Calculated properties

* hexagonal titanium dioxide (TiO<sub>2</sub>) in No. 180: MS2 (remark: doubtful: it includes the strain energy of another functional's geometry) formation energy per atom -2.99 eV atom⁻¹ [experiment: TiO2 (phase not stated): formation enthalpy -939.7 kJ/mol, or -3.246 eV/atom (298.15 K)]
* CsMnFeS3 in C2221: r2SCAN+rVV10 formation energy per atom -1.04 eV atom⁻¹
* hexagonal Mo<sub>4</sub>ReC<sub>5</sub> in No. 187: r2SCAN formation energy per atom -0.12 eV atom⁻¹
* trigonal Pr<sub>10</sub>Si<sub>6</sub>O<sub>22</sub>(CN)N<sub>3</sub> in No. 143: r2SCAN formation energy per atom -3.06 eV atom⁻¹
* MgTiN2 in R-3m: r2SCAN+rVV10 formation energy per atom -1.63 eV atom⁻¹
* AgC2O2 in C2/m: r2SCAN+rVV10 formation energy per atom -0.38 eV atom⁻¹
* monoclinic Ra<sub>4</sub>SrUO<sub>8</sub> in No. 5: r2SCAN formation energy per atom -3.06 eV atom⁻¹
* FeAu3 in P4/mmm: r2SCAN formation energy per atom 0.12 eV atom⁻¹
* tetragonal BaHfN<sub>2</sub> in No. 129: r2SCAN formation energy per atom -1.58 eV atom⁻¹
* cubic ordered Na<sub>0.75</sub>Li<sub>0.25</sub>Cl in No. 221: PBEsol formation energy per atom -1.82 eV atom⁻¹
* rhombohedral SnN<sub>3</sub> in No. 166: PET-OMAD-S (machine-learned potential) formation energy per atom 0.70 eV atom⁻¹
* tetragonal LaNi<sub>9</sub>Si<sub>4</sub> in No. 140: r2SCAN formation energy per atom -0.58 eV atom⁻¹